DFT results

compound, space group, method, remark, result
Y2BiNiO6, P1, r²SCAN+U+rVV10, the magnetic order is undecided, largest atomic moment 1.68 μB; magnetisation 0.06 T; lead of parallel spins over the best other order -1 meV per magnetic atom
calcium lanthanum cobalt nitride Ca7LaCo8N8, "P-4m2, #115", r²SCAN, -, largest atomic moment 1.41 μB; lead of parallel spins over the best other order -187 meV per magnetic atom